crystal  symmetry  method  remark  energy of mixing from Mg2YSi2 and Zn2YSi2 in the P4/mmm structure [meV/atom]
MgZnYSi2  Pmmm  LDA  doubtful: the cell and its end members may not have kept one structure  -16.64